First-principles data

Crystal; Symmetry; Theory; Colour CIELAB (L*); Colour CIELAB (a*); Colour CIELAB (b*); Colour CIELAB (C*)
monoclinic zirconium titanium palladium phosphide Zr2TiPd4P4; Pm, monoclinic; r2SCAN; 76; 2; 3; 4
hexagonal Ti5Sn intermetallic; P-62m, hexagonal; r2SCAN; 80; -3; 3; 4
BaSrGa4; P6/mmm; r2SCAN; 64; 24; -8; 25
tetragonal Y3IrAu2 intermetallic; P4/mmm, tetragonal; r2SCAN; 68; 9; 5; 10
rhombohedral Y3Rh8Zn intermetallic; R3m, rhombohedral; r2SCAN; 85; -1; 7; 7
tetragonal titanium niobium germanide Ti2NbGe2; P4/mbm, tetragonal; r2SCAN; 76; 1; 2; 2
tetragonal MgPtCu2 intermetallic; I-4m2, tetragonal; r2SCAN; 83; 0.00; 6; 6
YSc4Al5; P4/mmm; r2SCAN; 82; -1; 4; 4
tetragonal rhodium palladium germanide Rh4Pd5Ge4; I4/m, tetragonal; r2SCAN; 78; 0.00; 3; 3
Hf3ZrAs4; P3m1; r2SCAN; 75; 2; 12; 12
YPtZn11; C2/m; r2SCAN; 81; 4; 3; 5
monoclinic BaBi intermetallic; C2/m, monoclinic; r2SCAN+rVV10; 68; 1; -3; 4
orthorhombic scandium cobalt iridium boride ScCoIr2B2; Cmmm, orthorhombic; r2SCAN; 77; -1; 3; 3
tetragonal TiNiPdPt intermetallic; I-4m2, tetragonal; r2SCAN; 82; -1; -5; 5
Sc8C3S4F; R-3m; r2SCAN; 62; -8; 1; 8
tetragonal Ti5Rh3 intermetallic; P4/mmm, tetragonal; r2SCAN; 80; 0.00; 8; 8
monoclinic strontium gold phosphide Sr3Au4P2; C2/m, monoclinic; r2SCAN; 73; -4; 2; 5
tetragonal Y6MgZn intermetallic; I4/mmm, tetragonal; r2SCAN; 74; 6; -4; 7
orthorhombic CaPdGa intermetallic; Pnma, orthorhombic; r2SCAN; 81; 4; 7; 8
orthorhombic ScPt2Al intermetallic; Pmmm, orthorhombic; r2SCAN; 79; 0.00; 16; 16
La3Au4In4; Immm; r2SCAN; 80; -1; 0.00; 1
tetragonal V5MoRu2 intermetallic; I4/mmm, tetragonal; r2SCAN; 82; 2; 1; 2
tetragonal Yb2Cu2In intermetallic; P4/mbm, tetragonal; r2SCAN; 82; 1; 7; 7
hexagonal ZrZn5 intermetallic; P6/mmm, hexagonal; r2SCAN; 78; -3; 8; 9